Simulation summary

Task: estimate the r2SCAN result for Ga4Sc2Y (Immm).
Answer: states at the Fermi level per eV per atom of its element (Y 4d) 0.67, states at the Fermi level per eV per atom of its element (Sc 3d) 1.21, states at the Fermi level per eV per atom of its element (Ga 4s) 0.022 and states at the Fermi level per eV per atom of its element (Ga 4p) 0.22

Q: What does r2SCAN give for Ag3AuSr6 (P21/m)?
A: The states at the Fermi level per eV per atom of its element (Sr 4d) is 0.80, the states at the Fermi level per eV per atom of its element (Ag 4d) is 0.025 and the states at the Fermi level per eV per atom of its element (Au 5d) is 0.044.